First-principles data

WS4 [Ama2, orthorhombic] / r²SCAN+rVV10 / volume of the unit cell 586.8 Å³ / number of formula units Z 4 / volume per atom 29.34 Å³
Nb5Au7 [P-6m2] / r2SCAN meta-GGA / volume of the unit cell (12 atoms) 208.7 Å³
AlB5N6 [P31m, trigonal] / PET-OMat-S+D3(BJ) (machine-learned potential) / volume of the unit cell 78.50 Å³ / number of formula units Z 1 / volume per atom 6.542 Å³
Si7Se2 [I-4m2, tetragonal] / r²SCAN+rVV10 / volume of the unit cell 394.9 Å³ / number of atoms in the cell 18
Ti3CN2 [C2/m, monoclinic] / SevenNet-l3i5 (machine-learned potential) / volume of the unit cell (24 atoms) 235.8 Å³ / volume per atom 9.827 Å³
GaSnBi2 [Fm-3m] / r2SCAN meta-GGA / volume of the unit cell 438.8 Å³ / number of atoms in the cell 16 / volume per atom 27.43 Å³
W2RuPd2Si4 [P3m1, trigonal] / r2SCAN meta-GGA / volume of the unit cell (9 atoms) 147.7 Å³
LiSbTeO6 [P-31c, trigonal] / r2SCAN meta-GGA / volume of the unit cell 219.6 Å³ / number of formula units Z 2
V3Cr2 [Fmmm, orthorhombic] / HSE06 hybrid DFT (remark: doubtful: it relaxed to a cell whose proportions differ from the given one's by over 8%) / volume of the unit cell (Z = 4) 244.4 Å³
Cs2RbVF6 [P-1, triclinic] / PBE+U / volume of the unit cell 208.5 Å³ / number of atoms in the cell 10 / volume per atom 20.85 Å³
PtSbS [P213, cubic] / DFT (PBE) / volume of the unit cell 247.2 Å³ / number of atoms in the cell 12
Ni3Rh [Pm-3m, cubic] / HSE06 hybrid DFT / volume of the unit cell 47.72 Å³ / number of atoms in the cell 4 / volume per atom 11.93 Å³
In2Ga2P3As [Fmm2, orthorhombic] / GAM / volume of the unit cell 782.4 Å³ / number of formula units Z 4
cubic vanadium monocarbide / r2SCAN meta-GGA / volume of the unit cell 71.20 Å³ / number of formula units Z 4
GaAl3Sb4 [Pmn21, orthorhombic] / r²SCAN+rVV10 / volume of the unit cell 464.0 Å³ / number of formula units Z 2 / volume per atom 29.00 Å³
Sc2GeSiO7 [Cm] / rigid-ion Morse (force field) / volume of the unit cell 266.8 Å³ / number of formula units Z 2